Computed values

| crystal | space group | theory | cell volume per atom [Å³ per atom] |
|---|---|---|---|
| TlPbF3 | R3c, rhombohedral | r²SCAN+rVV10 | 19.1 |